Calculated properties

PET-MAD-S 1.6 (machine-learned potential) gives Rb$_{2}$SeI$_{6}$ (space group Fm$\bar{3}$m) a formation energy of -0.94 eV/atom.
HSE12s gives SrSnN (space group P4/nmm) a lowest optical phonon at the zone centre (negative if imaginary) of 82.86 cm⁻¹.
r²SCAN gives Ca$_{3}$NF$_{3}$ (space group Pm$\bar{3}$m) a formation energy of -3.08 eV/atom.
r²SCAN gives CdGa4As4S (space group R3m) (at 300 K) a frequency below which heat is carried in 100 nm grains (50%) of 81 cm-1 and a frequency below which heat is carried in 100 nm grains (90%) of 151 cm-1.
HSE06+SOC predicts that hole transport in AlBiO$_{3}$ (space group Pmc2$_{1}$) has a Seebeck coefficient at 600 K (doping 1e+18 per cm³) of 557 μV/K, a Seebeck coefficient at 600 K (doping 1e+19 per cm³) of 361 μV/K, a Seebeck coefficient at 600 K (doping 1e+20 per cm³) of 183 μV/K and a Seebeck coefficient at 600 K (doping 1e+21 per cm³) of 109 μV/K.
r²SCAN predicts that a (010)-oriented rubidium dihydrogen phosphite surface (space group P2$_{1}$/c) (outermost layer a half layer of H, subsurface O (out of H$_{2}$O), RbO, P, O, 2 H (out of H$_{2}$O), O, a half layer of H and RbO, from the bulk band edges) has a surface ionization energy of 6.35 eV.
r2SCAN and HSE06 gives CuMgSe$_{2}$O$_{8}$ (space group P2$_{1}$/c) an electronic permittivity of 2.97, an ionic permittivity of 3.66, a refractive index of 1.72, a birefringence of 0.069, a reflectance below the gap of 0.071 and an electronic polarisability of 14.3 Å³ per formula unit.
r2SCAN+rVV10 with HSE06 band edges predicts that YInO$_{3}$(10$\bar{1}$0) covered by As$_{2}$Te$_{3}$(201) has a valence offset (film less substrate) of 1.40 eV and a conduction offset (film less substrate) of -1.51 eV.
r2SCAN+SOC gives In7AlP8 (space group F-43m) a undoped conductivity over relaxation time (900 K) of 0.0013 ×10¹⁸ per Ω m s.
r2SCAN+rVV10 gives C$_{10}$H$_{14}$ClMnN$_{5}$O$_{5}$ (space group P$\bar{1}$) an electron effective mass of 5.40 m_e.
PBEsol predicts that hafnium disilicide (space group P6$_{4}$22) has a resistivity at 300 K of 16.1 μΩ cm. Experiment gives HfSi2 (Cmcm) a resistivity of 45 μΩ cm (single crystal, high-purity bulk).
r2SCAN+rVV10 gives Pt$_{5}$PdSe$_{12}$ (space group C2/m) (remark: metallic, and in good metals electrons carry most of the heat) a bulk over shear modulus of 1.80, a longitudinal sound speed of 3.07 km/s, a transverse sound speed of 1.74 km/s, a mean sound speed of 1.93 km/s, a Debye temperature of 205 K and a minimum lattice thermal conductivity of 0.47 W/(m K).
r²SCAN gives LaFeTeO6 (space group P-31c) a density of 5.68 g/cm³, an energy above competing phases of -22 meV/atom and a cohesive energy of 5.21 eV/atom.
SOGGA gives Li$_{2}$TlCsBr$_{4}$ (space group I$\bar{4}$2m) a lowest optical phonon at the zone centre (negative if imaginary) of 29.55 cm⁻¹.
r2SCAN+rVV10 predicts that AgCs$_{4}$IBr$_{2}$ (space group P2/m) has a mean Bader charge (Cs) of 0.80 e, a mean Bader charge (Ag) of -0.72 e, a mean Bader charge (I) of -0.81 e and a mean Bader charge (Br) of -0.84 e.
r²SCAN predicts that Sc6GeSb2Te3 (space group C2/m) has a volume of 24.9 Å³/atom.